Formula, Space group, Theory, Result
CrSnS2, P21/m, r²SCAN+rVV10, electronic density of states N(EF) with SO coupling 0.22 per eV per atom
tetragonal ScCrPt4Ga2 intermetallic, P4/mmm, r²SCAN, electronic density of states N(EF) with SO coupling 0.14 per eV per atom
tetragonal CuAuZn2 intermetallic, P4/mmm, r²SCAN, electronic density of states N(EF) with SO coupling 0.25 per eV per atom
orthorhombic La5Sn2C2 (lanthanum tin carbide), Pbam, r²SCAN, electronic density of states N(EF) with SO coupling 0.29 per eV per atom
Pt13Cu3, Amm2, r²SCAN, electronic density of states N(EF) with SO coupling 1.16 per eV per atom; cohesive energy with SOC 4.98 eV atom⁻¹
hexagonal Ru3Rh3Pt intermetallic, P63/m, r²SCAN, electronic density of states N(EF) with SO coupling 1.19 per eV per atom; cohesive energy with SOC 5.58 eV atom⁻¹
tetragonal MgAu5Zn intermetallic, P4/mmm, r²SCAN, electronic density of states N(EF) with SO coupling 0.30 per eV per atom
Sc5CoPt4, P4/mmm, r²SCAN, electronic density of states N(EF) with SO coupling 0.52 per eV per atom; cohesive energy with SOC 5.62 eV atom⁻¹